crystal, space group, functional, result
Sc2Ga2As3N, I4/mmm, MACE-MPA-0 (machine-learned potential), volume of the unit cell (16 atoms) 289.9 Å³
La₃Tl₃Se₂STe₃, #8, MS0, unit cell volume (24 atoms) 832.6 Å³
Ca₄SiTe₂, #122, r2SCAN+rVV10, unit cell volume (28 atoms) 805.8 Å³; volume per atom 28.78 Å³
YPt₂In, #11, GGA-PBEsol, volume of the unit cell (Z = 2) 157.3 Å³; volume per atom 19.66 Å³